| Crystal | Space group | Case | Method | Remark | Result |
|---|---|---|---|---|---|
| Pt2S3 | R-3m | for T = 600 K | r2SCAN+rVV10 | metallic, and in good metals electrons carry most of the heat; the lattice part leaves out scattering by electrons, so may be too high | lattice thermal conductivity 21 W/(m K); isotopically pure lattice thermal conductivity 21 W/(m K); lattice thermal conductivity in 100 nm grains 12 W/(m K); lattice thermal diffusivity 9.3 mm²/s; isochoric heat capacity 2.23 MJ/(m³ K); heat capacity weighted anharmonic linewidth percent of frequency 0.87 |
| ZnAlON | Pna2_1 | - | DD-RSH-CAM with spin-orbit coupling | - | theoretical band gap 4.60 eV |
| K6O2IBr | P4/mmm | - | r2SCAN+rVV10 shifted to the HSE06 gap | - | theoretical onset above band gap 0.04 eV; onset of direct absorption at 10 per μm 5.06 eV; direct absorption at 589 nm 0.00 per μm; efficiency of an ideal solar cell 0.5 μm thick by direct absorption 14.7 % |
| ScCuAl2 | P4/mmm | - | GGA-PBEsol | - | volume 15.9 Å³ per atom |
| Ag3GaSe3 | P2_1/c | - | r²SCAN | - | mean Bader basin volume (Ag) 21.6 Å³; mean Bader basin volume (Ga) 13.8 Å³; mean Bader basin volume (Se) 27.8 Å³ |
| Fe2(C2O4)(HPO4)2·4H2O | P21/c | - | r2SCAN+U+rVV10 | - | field gradient Vzz (Fe) -1.22 ×10²¹ V/m²; field gradient's asymmetry (Fe) 0.34; field gradient Vzz (C) 3.72 ×10²¹ V/m²; field gradient's asymmetry (C) 0.36; field gradient Vzz (P) 2.02 ×10²¹ V/m²; field gradient's asymmetry (P) 0.88 |
| Rb3Ag2SrF9 | C2/m | - | r²SCAN | - | electrons per atom (filled shells, Rb 4p) 6.0; band centre from the valence band top (filled shells, Rb 4p) -9.50 eV; electrons per atom (filled shells, Ag 4d) 9.3; band centre from the valence band top (filled shells, Ag 4d) -2.77 eV; electrons per atom (filled shells, F 2p) 5.7; band centre from the valence band top (filled shells, F 2p) -3.34 eV |
| Sr2ZrIrO6 | Fm-3m | - | r²SCAN | - | states at the Fermi level per eV per atom of its element (Sr 4d) 0.044; states at the Fermi level per eV per atom of its element (Zr 4d) 0.034; states at the Fermi level per eV per atom of its element (Ir 5d) 1.77; states at the Fermi level per eV per atom of its element (O 2p) 0.18 |